{"formula": "tetragonal BiOBr", "case": "V_O⁰ defect, calculated in a cell of 24 atoms", "xc": "r²SCAN+D3(BJ)", "mean outward shift of the defect site's first shell of neighbours [Å]": -0.025, "largest shift of a host atom [Å]": 0.285}
{"formula": "TaO2F", "sg": "Imma", "case": "neutral O vacancy (site 1 of 2), 32-atom cell", "xc": "r2SCAN", "mean outward shift of the defect site's first shell of neighbours [Å]": 0.058, "largest shift of a host atom [Å]": 0.130}
{"formula": "RaAg2SnS4", "sg": "I222", "case": "neutral Sn-on-S antisite, 32-atom cell", "xc": "r2SCAN", "mean outward shift of the defect site's first shell of neighbours [Å]": -0.012, "largest shift of a host atom [Å]": 0.539}
{"formula": "TiTa2Ru6Al3", "sg": "P-3m1", "case": "neutral Ta vacancy, 36-atom cell", "xc": "r2SCAN", "mean outward shift of the defect site's first shell of neighbours [Å]": -0.053, "largest shift of a host atom [Å]": 0.105}